## FeRh2Ir [Cm]
r2SCAN meta-GGA results
volume of the unit cell: 108.5 Å³
number of atoms in the cell: 8
volume per atom: 13.56 Å³

## gamma-AlTi
r2SCAN meta-GGA results
volume of the unit cell (2 atoms): 32.12 Å³

## intermetallic V6PtAl [Pm-3]
optPBE-vdW results
volume of the unit cell: 111.3 Å³
number of formula units Z: 1

## CdIn2GeSe4 [I-42m]
r2SCAN+rVV10 results
volume of the unit cell: 423.5 Å³
number of atoms in the cell: 16

## zinc-blende ZnS [F-43m]
PBE+D3(BJ) results
volume of the unit cell (Z = 4): 155.1 Å³

## potassium manganese arsenide KMn4As3 [P4/mmm]
DFT (PBEsol) results
volume of the unit cell: 141.5 Å³
number of formula units Z: 1
volume per atom: 17.69 Å³

## ruthenium niobium oxide RuNb2O6 [P2_1]
r2SCAN meta-GGA results
volume of the unit cell (Z = 2): 199.6 Å³

## Al2Zn3S5Se [R3]
DFT (PBEsol) results
volume of the unit cell (hexagonal axes, Z = 3): 685.7 Å³